Calculated properties

Compound, Space group, Functional, Result
HfSSe, No. 156, PET-OMAD-S+D3(BJ) (machine-learned potential), unit cell volume (Z = 4) 256.3 Å³
AsGa3InN3, No. 156, GFN1-xTB (tight binding), unit cell volume (8 atoms) 130.2 Å³; volume per atom 16.28 Å³
cubic O2Ti, No. 225, GGA-PBE, unit cell volume (12 atoms) 112.4 Å³
Ag5Ba, No. 191, r2SCAN meta-GGA, unit cell volume 136.7 Å³; number of formula units Z 1
AlN4Sc3, No. 11, GGA-PBEsol, unit cell volume (16 atoms) 168.0 Å³
BeCo4MgSi2, No. 123, r2SCAN meta-GGA, unit cell volume 82.96 Å³; number of atoms in the cell 8; volume per atom 10.37 Å³
Fe6SnGe, P4/mmm, GGA-PBEsol, unit cell volume 98.23 Å³; number of formula units Z 1
As3Ti5, No. 193, GGA-PBEsol, unit cell volume 246.9 Å³; number of atoms in the cell 16
BaGaPt2, No. 166, r2SCAN meta-GGA, "unit cell volume (hexagonal axes, Z = 3) 284.4 Å³"
Ca5SSe3Te, No. 160, HSE06+D3, unit cell volume (hexagonal axes) 758.7 Å³; number of formula units Z 3
Hg4Se2Te3Zn, No. 119, PET-MAD-S 1.6 (machine-learned potential), unit cell volume 634.6 Å³; number of atoms in the cell 20
OsPZr, No. 189, r2SCAN meta-GGA, unit cell volume (Z = 3) 138.1 Å³; volume per atom 15.34 Å³
Cu4InSn, No. 216, PET-OMat-S (machine-learned potential), unit cell volume 372.3 Å³; number of atoms in the cell 24
C, Fd-3m, GGA-PBE, unit cell volume (8 atoms) 45.50 Å³
Y4Au4SiGe3, Cm, GGA-PBEsol, unit cell volume 482.9 Å³; number of formula units Z 2; volume per atom 20.12 Å³
AgS, C2/m, r2SCAN-L, unit cell volume 157.5 Å³; number of atoms in the cell 8
Y2SbNbO8, C2, SevenNet-0 (machine-learned potential), unit cell volume (Z = 2) 305.8 Å³; volume per atom 12.74 Å³
Zr2Nb3Si4, P21/c, GGA-PBEsol, unit cell volume 294.5 Å³; number of atoms in the cell 18
P2TiV, No. 44, SevenNet-0 (machine-learned potential), unit cell volume (Z = 2) 115.4 Å³
O, No. 154, PET-MAD-S 1.6+D3(BJ) (machine-learned potential), unit cell volume (9 atoms) 101.4 Å³
KSe2Tl, No. 140, r2SCAN meta-GGA, unit cell volume (Z = 4) 473.2 Å³
CaGePtSi2, No. 107, HISS, unit cell volume (10 atoms) 180.6 Å³; volume per atom 18.06 Å³
W2MoSi6, C222, GGA-PBE, unit cell volume (18 atoms) 244.7 Å³
Mo5NbW2, No. 12, GGA-PBEsol, unit cell volume (16 atoms) 250.3 Å³
1T-PdS2, -, HSE06+D3(BJ), unit cell volume (Z = 1) 48.39 Å³
Ca5Si2N6, C2/m, GGA-PBEsol, unit cell volume 724.4 Å³; number of atoms in the cell 52
Mo2O8W, No. 164, r2SCANh, unit cell volume (Z = 1) 171.4 Å³
BrF2Na, No. 166, PBE+SOC, unit cell volume (hexagonal axes) 234.2 Å³; number of formula units Z 3; volume per atom 19.52 Å³
Sc5Ge3, P63/mcm, r2SCAN meta-GGA, unit cell volume 322.1 Å³; number of formula units Z 2
K2EuSiSe5, P21/c, r2SCANh, unit cell volume (Z = 4) 1036 Å³; volume per atom 28.79 Å³
RuBi2FeO6, C2/m, vdW-DF-cx, unit cell volume 243.3 Å³; number of atoms in the cell 20
AsNbO6Pb2, No. 25, SevenNet-l3i5 (machine-learned potential), unit cell volume 161.6 Å³; number of atoms in the cell 10